Task: estimate the r2SCAN meta-GGA result for monoclinic AgAsOS (P2_1, no. 4).
Answer: me* (DOS) 0.88 m0, effective density of states in the conduction band at 300 K 2.1e+19 per cm³, energy offset of the second conduction band from the first 0.26 eV, mh* 1.2 m0, hole DOS mass mdh 2.1 m0 and valence-band effective DOS at 300 K 7.5e+19 per cm³

Q: What does r2SCAN+rVV10 give for rhombohedral Ag3BiSe3 (R-3, no. 148)?
A: The me* (DOS) is 1.0 m0, the effective density of states in the conduction band at 300 K is 2.5e+19 per cm³, the energy offset of the second conduction band from the first is 0.44 eV, the mh* is 0.74 m0, the hole DOS mass mdh is 2.6 m0 and the valence-band effective DOS at 300 K is 1.1e+20 per cm³.